PBE run on tetragonal Cu2InY2 (space group P4/mbm, tetragonal) finished: magnetization M = 0.0 μ_B/atom
PBE+D3(BJ) run on MgZnSe2 (space group P3m1), (11-20) surface, 8.3 Å film (remark: doubtful: it includes the strain energy of another functional's geometry) finished: surface energy per unit area = 0.6 J/m2